Simulation summary

Calculations on LiSr3BiO6 in C2/c, monoclinic with r²SCAN yield an EFG Vzz (Li) of 0.108 ×10²¹ V/m², an EFG asymmetry parameter η at the Li site of 0.53, a magnitude of e²qQ/h at the Li site of 0.105 MHz, a frequency of the uppermost Li NQR line of 0.055 MHz, an EFG Vzz (Bi) of 1.83 ×10²¹ V/m² and an EFG asymmetry parameter η at the Bi site of 0.61.
Calculations on NaGdAs2O7 in C2, monoclinic with r²SCAN yield an EFG Vzz (Na) of 1.41 ×10²¹ V/m², an EFG asymmetry parameter η at the Na site of 0.39, a magnitude of e²qQ/h at the Na site of 3.55 MHz, a frequency of the uppermost Na NQR line of 1.82 MHz, an EFG Vzz (Gd) of 6.09 ×10²¹ V/m² and an EFG asymmetry parameter η at the Gd site of 0.27.
Calculations on MgAg3Zn2 in Cmmm, orthorhombic with r²SCAN yield an EFG Vzz (Mg) of 0.31 ×10²¹ V/m², an EFG asymmetry parameter η at the Mg site of 0.67, a magnitude of e²qQ/h at the Mg site of 1.47 MHz, a frequency of the uppermost Mg NQR line of 0.411 MHz, an EFG Vzz (Zn) of -0.71 ×10²¹ V/m² and an EFG asymmetry parameter η at the Zn site of 0.47.
With r²SCAN, we obtain for BaIn2Sn2 in I4/mmm, tetragonal an EFG Vzz (Ba) of 2.59 ×10²¹ V/m², an EFG asymmetry parameter η at the Ba site of 0.00, a magnitude of e²qQ/h at the Ba site of 14.8 MHz, a frequency of the uppermost Ba NQR line of 7.40 MHz, an EFG Vzz (In) of -2.36 ×10²¹ V/m² and an EFG asymmetry parameter η at the In site of 0.00.
Calculations on Tl3O(OH) in C2/m, monoclinic with r2SCAN+rVV10 yield an EFG Vzz (H) of 4.47 ×10²¹ V/m², an EFG asymmetry parameter η at the H site of 0.03, a magnitude of e²qQ/h at the H site of 0.309 MHz and a frequency of the uppermost H NQR line of 0.234 MHz.
Calculations on Nb3Be2 in P4/mbm, tetragonal with r²SCAN yield an EFG Vzz (Be) of 0.11 ×10²¹ V/m², an EFG asymmetry parameter η at the Be site of 0.02, a magnitude of e²qQ/h at the Be site of 0.136 MHz and a frequency of the uppermost Be NQR line of 0.068 MHz.
Calculations on Sr2RhIrAl4 in Amm2 with r²SCAN yield an EFG Vzz (Rh) of 7.67 ×10²¹ V/m² and an EFG asymmetry parameter η at the Rh site of 0.03.
With r²SCAN, we obtain for K6PtF12 in R-3, rhombohedral an EFG Vzz (K) of -1.98 ×10²¹ V/m², an EFG asymmetry parameter η at the K site of 0.69, a magnitude of e²qQ/h at the K site of 2.88 MHz and a frequency of the uppermost K NQR line of 1.55 MHz.
Calculations on CaY2GaO in P4/mmm, tetragonal with r²SCAN yield an EFG Vzz (Ga) of -0.01 ×10²¹ V/m², an EFG Vzz (O) of -0.46 ×10²¹ V/m², an EFG asymmetry parameter η at the O site of 0.00, a magnitude of e²qQ/h at the O site of 0.286 MHz and a frequency of the uppermost O NQR line of 0.086 MHz.
With r²SCAN, we obtain for PdAs2 in C2/c, monoclinic an EFG Vzz (As) of -15.0 ×10²¹ V/m², an EFG asymmetry parameter η at the As site of 0.50, a magnitude of e²qQ/h at the As site of 113 MHz and a frequency of the uppermost As NQR line of 58.6 MHz.
Calculations on CaRhZn2Ga in Imm2, orthorhombic with r²SCAN yield an EFG Vzz (Ga) of 4.33 ×10²¹ V/m², an EFG asymmetry parameter η at the Ga site of 0.26, a magnitude of e²qQ/h at the Ga site of 17.9 MHz and a frequency of the uppermost Ga NQR line of 9.04 MHz.
Calculations on YAu2Zn2Ga in P-3m1, trigonal with r²SCAN yield an EFG Vzz (Y) of -2.80 ×10²¹ V/m², an EFG asymmetry parameter η at the Y site of 0.00, an EFG Vzz (Zn) of 5.97 ×10²¹ V/m², an EFG asymmetry parameter η at the Zn site of 0.00, a magnitude of e²qQ/h at the Zn site of 17.6 MHz and a frequency of the uppermost Zn NQR line of 5.28 MHz.
Calculations on K2SrInAs2 in Pmc2_1, orthorhombic with r2SCAN+rVV10 yield an EFG Vzz (Sr) of 6.91 ×10²¹ V/m², an EFG asymmetry parameter η at the Sr site of 0.15, a magnitude of e²qQ/h at the Sr site of 50.9 MHz, a frequency of the uppermost Sr NQR line of 8.47 MHz, an EFG Vzz (In) of -4.06 ×10²¹ V/m² and an EFG asymmetry parameter η at the In site of 0.89.
With r2SCAN+U+rVV10, we obtain for RbPbMnBr5 in C2/c, monoclinic an EFG Vzz (Rb) of 3.95 ×10²¹ V/m², an EFG asymmetry parameter η at the Rb site of 0.22, a magnitude of e²qQ/h at the Rb site of 12.8 MHz, a frequency of the uppermost Rb NQR line of 6.43 MHz, an EFG Vzz (Pb) of -20.8 ×10²¹ V/m² and an EFG asymmetry parameter η at the Pb site of 0.13.
With r²SCAN, we obtain for Ca2RhSi2 in C2/m, monoclinic an EFG Vzz (Rh) of -5.16 ×10²¹ V/m² and an EFG asymmetry parameter η at the Rh site of 0.46.
With r2SCAN+U, we obtain for BaCrWO6 in C2, monoclinic an EFG Vzz (Ba) of -5.81 ×10²¹ V/m², an EFG asymmetry parameter η at the Ba site of 0.63, a magnitude of e²qQ/h at the Ba site of 33.2 MHz, a frequency of the uppermost Ba NQR line of 17.6 MHz, an EFG Vzz (Cr) of -7.81 ×10²¹ V/m² and an EFG asymmetry parameter η at the Cr site of 0.25.
With r2SCAN+rVV10, we obtain for 3R-Ta2CS2 an EFG Vzz (S) of -1.69 ×10²¹ V/m², an EFG asymmetry parameter η at the S site of 0.00, a magnitude of e²qQ/h at the S site of 2.83 MHz and a frequency of the uppermost S NQR line of 1.42 MHz.
With r²SCAN, we obtain for Ca2Pd3Au3 in Pmmm an EFG Vzz (Ca) of 0.15 ×10²¹ V/m², an EFG asymmetry parameter η at the Ca site of 0.28, a magnitude of e²qQ/h at the Ca site of 0.151 MHz and a frequency of the uppermost Ca NQR line of 0.032 MHz.
With r²SCAN, we obtain for Ir5CuGa6 in P2/m, monoclinic an EFG Vzz (Cu) of 4.40 ×10²¹ V/m², an EFG asymmetry parameter η at the Cu site of 0.51, a magnitude of e²qQ/h at the Cu site of 23.4 MHz and a frequency of the uppermost Cu NQR line of 12.2 MHz.
Calculations on Ti2Ni2Ir2ZnAl in P-4m2, tetragonal with r²SCAN yield an EFG Vzz (Ni) of -2.82 ×10²¹ V/m², an EFG asymmetry parameter η at the Ni site of 0.34, a magnitude of e²qQ/h at the Ni site of 11.0 MHz, a frequency of the uppermost Ni NQR line of 5.62 MHz and an EFG asymmetry parameter η at the Zn site of 0.00.
With r2SCAN+U, we obtain for Mn3Fe2Sn(PO4)6 in P1 an EFG Vzz (Sn) of -4.25 ×10²¹ V/m² and an EFG asymmetry parameter η at the Sn site of 0.71.
With r2SCAN+rVV10, we obtain for K3La3CeS8 in R-3m an EFG Vzz (K) of -1.24 ×10²¹ V/m², an EFG asymmetry parameter η at the K site of 0.08, a magnitude of e²qQ/h at the K site of 1.81 MHz, a frequency of the uppermost K NQR line of 0.908 MHz, an EFG Vzz (La) of 7.78 ×10²¹ V/m² and an EFG asymmetry parameter η at the La site of 0.28.
Calculations on Y2TaC2 in C2/c with r²SCAN yield an EFG Vzz (Ta) of -27.2 ×10²¹ V/m², an EFG asymmetry parameter η at the Ta site of 0.51, a magnitude of e²qQ/h at the Ta site of 2088 MHz, a frequency of the uppermost Ta NQR line of 435 MHz, an EFG Vzz (C) of 1.21 ×10²¹ V/m² and an EFG asymmetry parameter η at the C site of 0.56.
Calculations on ordered Cd0.5Zn0.5O in Pna2_1, orthorhombic with r²SCAN yield an EFG Vzz (Cd) of 2.47 ×10²¹ V/m², an EFG asymmetry parameter η at the Cd site of 0.68, an EFG Vzz (Zn) of 0.77 ×10²¹ V/m², an EFG asymmetry parameter η at the Zn site of 0.22, a magnitude of e²qQ/h at the Zn site of 2.27 MHz and a frequency of the uppermost Zn NQR line of 0.673 MHz.